Ag₂CO₃ (P2₁/m) was studied in PBEsol (remark: doubtful: it relaxed to a cell whose proportions differ from the given one's by over 8%), where its effective mass of electrons equals 0.78 mₑ. Mg₃PN (Pnma) was studied in r2SCAN, where its effective mass of electrons equals 0.35 mₑ. Within r2SCAN, Ra₂MgPoO₆ (Fm3̄m) is found to have an effective mass of electrons of 0.26 mₑ. Within r2SCAN, Tl₂PdCr₂S₆ (C2/m) is found to have an effective mass of electrons of 1.60 mₑ.